Computed values

crystal & space group & method & remark & magnetic moment [μB/formula unit] \\
\hline
Tb$_{3}$CoNi & C2/m & r²SCAN & 4f moments left out & 0.00 \\
CoCr$_{3}$O$_{6}$ & R-3 & r2SCAN+U & - & 0.00 \\
MnRu$_{2}$Al & R-3m & AM05 & - & 0.00 \\
SrCaCoN2 & C2/m & r²SCAN & - & 0.00 \\
Ga$_{2}$GeSi$_{5}$As$_{2}$ & R-3m & GGA-PBEsol & - & 0.00 \\
enargite-type Cu$_{3}$PS$_{4}$ & - & GGA-PBEsol & - & 0.00 \\
YAlSe$_{3}$ & P2$_{1}$/c & r²SCAN & - & 0.00 \\
PbMn$_{2}$Br$_{6}$ & C2/m & LDA & other calculations of this phase find no net moment & 10.00 \\
Ho2Au & I4/mmm & r²SCAN & 4f moments left out; the magnetic order is undecided & 0.00 \\
Ca5Ta4O15 & P-3m1 & r²SCAN & - & 0.00 \\
Rb$_{2}$AuO$_{2}$ & I4/mmm & r2SCAN+rVV10 & - & 0.00 \\
Cr7Se9Br3 & Cm & r²SCAN & - & 21.00 \\
Ta63NbN64 & Fm-3m & GGA-PBEsol & - & 0.00 \\
YSnF & P4/nmm & GGA-PBEsol & - & 0.00 \\
SrNi2Fe(PO4)3 & Imma & r2SCAN+U & - & 0.00 \\
SbOCl$_{3}$ & I-43m & r2SCAN+D4 & - & 0.00 \\
Pt$_{3}$Cu$_{2}$Ga & P6$_{3}$/mcm & GGA-PBEsol & - & 0.00 \\
Fe$_{3}$AlF$_{12}$ & C2 & r2SCAN+U & - & 0.00 \\
ThV$_{2}$O$_{7}$ & R-3m & r2SCAN+U & - & 0.00 \\
TlNbI$_{3}$Br$_{2}$Cl & P1 & vdW-DF-cx & - & 0.00 \\
CrCu3 & Pmmn & r²SCAN & not the ground state & 3.82 \\
Hg$_{3}$TiSe$_{2}$F$_{6}$ & P-3m1 & r2SCAN+D4 & - & 0.00 \\
Ba$_{2}$Sb$_{2}$O$_{5}$ & P2$_{1}$/m & r²SCAN & - & 0.00 \\
TiTaO4 & P2/c & r²SCAN & the magnetic order is undecided & 1.00 \\
Lu$_{2}$VNiO$_{6}$ & R-3 & HSE & another spin order may be lower & 3.0 \\
TaVSi & P-62m & MS2 & - & 1.24 \\
MgTiN$_{2}$ & R-3m & r2SCAN+rVV10 & - & 0.00 \\
orthorhombic AlCePd$_{2}$ & Pnma & r²SCAN & - & 0.00 \\
Ba$_{2}$TaRuO$_{6}$ & P4/mmm & rSCAN & another spin order may be lower & 1.10 \\
RbCrO3F & Cc & r²SCAN & - & 0.00 \\
Zn$_{8}$Be$_{7}$PtS$_{16}$ & P1 & r²SCAN & the magnetic order is undecided & 2.00 \\
ScNiPtIn & F-43m & r²SCAN & - & 0.00 \\